Compound & Space group & Theory & Energy separation between the two highest valence bands [eV] \\
\hline
triclinic C26H10F8 & P-1 & r2SCAN+rVV10 & 0.14 \\
BaZn2H6 & C2/m & DFT-r2SCAN & 0.95 \\
Prussian blue analogue CdPd(CN)6 & - & DFT-r2SCAN & 0.00 \\
monoclinic Bi6ZnO8(SO4)2 & C2 & DFT-r2SCAN & 0.19 \\
BiCdO2At & P21/m & r2SCAN+rVV10 & 0.13 \\
tetragonal K2PtCl4 & P4/mmm & r2SCAN+rVV10 & 0.00 \\
RaSrMgWO6 & F-43m & DFT-r2SCAN & 0.00 \\
monoclinic Pb2UO5 & C2/c & DFT-r2SCAN & 0.00 \\